{"compound": "MgHgSi2As4", "space_group": "I-4", "method": "r2SCAN", "rms thermal displacement of Mg atoms parallel to c at 298 K [Å]": 0.128, "√⟨u_⊥c²⟩ of Mg at 298 K [Å]": 0.114, "rms thermal displacement of Hg atoms parallel to c at 298 K [Å]": 0.150, "√⟨u_⊥c²⟩ of Hg at 298 K [Å]": 0.136, "rms thermal displacement of Si atoms parallel to c at 298 K [Å]": 0.091, "√⟨u_⊥c²⟩ of Si at 298 K [Å]": 0.092}
{"compound": "Ba2CuIrO6", "space_group": "I4/m", "method": "r2SCAN", "elastic modulus c16 [GPa]": 3.2}
{"compound": "Am4Se7S", "space_group": "P1", "method": "r2SCAN", "electric field gradient Vzz at S [×10²¹ V/m²]": 1.19, "ηQ(S)": 0.82, "unsigned quadrupole coupling constant (QCC) of S [MHz]": 1.99, "highest nuclear quadrupole resonance frequency of sulfur [MHz]": 1.10}
{"compound": "Zr2Ir3Si5", "space_group": "Ibam", "method": "r2SCAN", "ρ × λ (worst axis) [×10⁻¹⁶ Ω m²]": 76.7}
{"compound": "FeTiF6", "space_group": "C2", "method": "r2SCAN+U shifted to the HSE06 gap", "calculated absorption threshold measured from the band-gap energy [eV]": 0.01, "energy at which direct absorption first reaches 10 per micrometre [eV]": 2.35, "direct optical absorption coefficient α at λ = 589 nm [per μm]": 0.00, "theoretical maximum power conversion efficiency of a 0.5 μm thick solar cell from direct absorption [%]": 6.5}
{"compound": "Mg3BN3", "space_group": "P4/mmm", "method": "DD-r2SCANH", "calculated energy gap [eV]": 1.96}
{"compound": "HfTiO4", "space_group": "P1", "method": "r2SCAN", "remark": "signs depend on the cell's orientation", "piezoelectric constant e21 [C/m²]": 0.52, "piezoelectric constant e22 [C/m²]": 1.15, "piezoelectric constant e23 [C/m²]": 0.67, "piezoelectric constant e24 [C/m²]": 0.01, "piezoelectric constant e25 [C/m²]": -0.03, "piezoelectric constant e26 [C/m²]": -0.12}
{"compound": "PbFe2Cl6", "space_group": "P-31m", "method": "r2SCAN", "DOS near EF (about ±0.2 eV) [states/eV per atom]": 1.046, "spin polarization near the Fermi level [%]": -100, "largest single-site spin moment (m_max) [μ_B]": 3.606}
{"compound": "Ga2O3", "space_group": "P63/mmc", "method": "r2SCAN", "hole effective mass in the ab plane [m_e]": 4.8, "hole effective mass along c [m_e]": 0.54}
{"compound": "CaLa4Cu6S10", "space_group": "P-1", "system": "conduction electrons", "method": "HSE06 + SOC", "900 K Seebeck coefficient when doped to 1e+18 carriers per cubic centimeter [uV/K]": -732, "900 K Seebeck coefficient when doped to 1e+19 carriers per cubic centimeter [uV/K]": -533, "900 K Seebeck coefficient when doped to 1e+20 carriers per cubic centimeter [uV/K]": -336, "900 K Seebeck coefficient when doped to 1e+21 carriers per cubic centimeter [uV/K]": -150}
{"compound": "FePt2Sn4", "space_group": "R-3m", "method": "r2SCAN", "mass per unit volume [g/cm3]": 10.4}
{"compound": "ScAlB2N4", "space_group": "Pm", "method": "HSE06", "calculated direct gap Eg,dir [eV]": 3.576}
{"compound": "LiInThBr6", "space_group": "P-31c", "method": "r2SCAN+rVV10", "incompressibility [GPa]": 16}
{"compound": "Bi12TiO20", "space_group": "I23", "method": "G₀W₀@r2SCAN, with spin-orbit coupling where it matters, at 300 K", "DOS mass of electrons mde from G0W0 quasiparticle bands [m_e]": 1.67}
{"compound": "Ba2Sn4Bi5", "space_group": "C2/m", "method": "r2SCAN+rVV10", "atomic volume [Å³/atom]": 34.6}
{"compound": "PrTeCl", "space_group": "P4/nmm", "method": "r2SCAN + SOC", "remark": "The undoped crystal's own electrons and holes change the coefficient by 10 μV/K or more up to 10¹⁸ per cm³ at 600 K and up to 10¹⁹ at 900 K, and the second set's often at heavier doping and lower temperature too. Those values hang on the gap, and on giving electrons and holes the same relaxation time. r2SCAN usually makes a gap too narrow. In the DFT code and without spin-orbit coupling, HSE06 gives these bands a gap of 1.01 eV", "undoped electrical conductivity over relaxation time at 300 K [×10¹⁸ per Ω m s]": 0.00020, "undoped electrical conductivity over relaxation time at 600 K [×10¹⁸ per Ω m s]": 0.043, "undoped electrical conductivity over relaxation time at 900 K [×10¹⁸ per Ω m s]": 0.33}
{"compound": "Pt6Ge3Si", "space_group": "C2/m", "system": "neutral Pt-on-Ge antisite (8-fold site), 30-atom cell", "method": "BEEF-vdW", "DOS near EF (about ±0.4 eV) [states/eV per atom]": 0.345}
{"compound": "In2WO6", "space_group": "P-31m", "method": "r2SCAN", "remark": "doubtful", "CBM effective mass [m_e]": 0.86}
{"compound": "KAlTe2", "space_group": "I4/mcm", "method": "r2SCAN, quasi-harmonic to first order", "αV/3 at 300 K (r2SCAN) [ppm/K]": 26.4, "Grüneisen γ (300 K, r²SCAN)": 1.32, "thermal pressure coefficient αK_T at 300 K calculated with r²SCAN [MPa/K]": 1.58}
{"compound": "Li2B6O9F2", "space_group": "Cc", "system": "substitutional Be impurity at the B site, site 4a: 0.04 0.37 0.6", "method": "DD-RSH-CAM", "remark": "further charges may be stable", "(0/-) level relative to the valence band maximum [eV]": 3.77, "(0/-) level's depth below the conduction band minimum [eV]": 7.52}
{"compound": "W2Pt2Se5Te3", "space_group": "P3m1", "method": "LDA", "DOS near EF (about ±0.4 eV) [states/eV per atom]": 0.469}
{"compound": "La5Rh3In2", "space_group": "I213", "method": "r2SCAN", "indium 5s occupation number per atom": 1.2, "EF-referenced center of mass of the occupied In 5s partial DOS [eV]": -5.80, "indium 5p occupation number per atom": 2.1, "EF-referenced center of mass of the occupied In 5p partial DOS [eV]": -1.98}
{"compound": "BaPd2As2", "space_group": "P4/nmm", "method": "r2SCAN", "Fermi-level DOS projected onto Ba 5d orbitals (per eV per Ba atom)": 0.42, "Fermi-level DOS projected onto Pd 4d orbitals (per eV per Pd atom)": 0.44, "Fermi-level DOS projected onto As 4s orbitals (per eV per As atom)": 0.047, "Fermi-level DOS projected onto As 4p orbitals (per eV per As atom)": 0.63}
{"compound": "KCuTeS3", "space_group": "Cmcm", "method": "r2SCAN shifted to the HSE06 gap", "real part of the refractive index for E ∥ a at 589 nm": 4.09, "RI at 589 nm (along b)": 3.22, "refractive index n in the crystallographic c direction at λ = 589 nm": 2.36}
{"compound": "Ta2Si", "space_group": "I4/mcm", "system": "uniaxially strained by +1.6% along [110]", "method": "r2SCAN", "a [Å]": 6.210, "unit-cell parameter c [Å]": 5.021, "mass per unit volume [g/cm3]": 13.38, "mean nearest-neighbor separation [Å]": 2.597, "shortest Si–neighbor distance in the first coordination shell [Å]": 2.511, "maximum first-shell Si–neighbour separation r_max [Å]": 2.654, "observed": "unstrained Ta2Si (C16, I4/mcm): a = 6.142, c = 5.029 Å, density = 13.5 g/cm³"}
{"compound": "MnNi8Al2", "space_group": "C2/m", "method": "r2SCAN", "mean Bader charge on manganese atoms [e]": 0.69, "mean Bader charge on nickel atoms [e]": -0.58, "mean Bader charge on aluminum atoms [e]": 1.96}
{"compound": "Hf3N4", "space_group": "Fd-3m", "system": "at 300 K", "method": "r2SCAN", "phonon frequency below which 50% of the heat is carried for a grain size of 100 nm [1/cm]": 90, "phonon frequency below which 90% of the heat is carried for a grain size of 100 nm [1/cm]": 262}
{"compound": "MgHg4STe4", "space_group": "Imm2", "method": "optPBE-vdW", "calculated energy gap [eV]": 0.00}
{"compound": "Mo2SeS3", "space_group": "P3m1", "system": "conduction electrons", "method": "HSE06 + SOC", "900 K Seebeck coefficient when doped to 1e+18 carriers per cubic centimeter [uV/K]": -649, "900 K Seebeck coefficient when doped to 1e+19 carriers per cubic centimeter [uV/K]": -461, "900 K Seebeck coefficient when doped to 1e+20 carriers per cubic centimeter [uV/K]": -268, "900 K Seebeck coefficient when doped to 1e+21 carriers per cubic centimeter [uV/K]": -121}
{"compound": "BaYAu2Sb2", "space_group": "P-3m1", "method": "r2SCAN+rVV10", "reflectivity for light of wavelength 450 nm [%]": 43, "reflectivity for light of wavelength 550 nm [%]": 51, "reflectivity for light of wavelength 633 nm [%]": 54, "reflectivity for light of wavelength 650 nm [%]": 53}
{"compound": "YRhAg2", "space_group": "P4/mmm", "method": "r2SCAN", "Fermi-level DOS projected onto Y 4d orbitals (per eV per Y atom)": 0.21, "Fermi-level DOS projected onto Rh 4d orbitals (per eV per Rh atom)": 0.16, "Fermi-level DOS projected onto Ag 4d orbitals (per eV per Ag atom)": 0.044}
{"compound": "BaZnPF", "space_group": "P4/nmm", "system": "substitutional Li impurity at the Zn site, in the growth limit that most favours this defect", "method": "r2SCAN with HSE06 band edges", "formation energy at the VBM for charge state 0 [eV]": 0.44, "formation energy at the VBM for charge state -1 [eV]": 0.49}